Computed values

La$_{2}$VO$_{5}$ (P2$_{1}$/c)
functional: r²SCAN+U
theoretical density: 6.66 g/cm3
formation energy ΔE$_{cp}$ relative to the most competing phases: 24 meV atom⁻¹

Sc2TeSe2 (Immm)
functional: r2SCAN
theoretical density: 4.61 g/cm3
formation energy ΔE$_{cp}$ relative to the most competing phases: 28 meV atom⁻¹
cohesive energy E$_{c}$: 4.84 eV per atom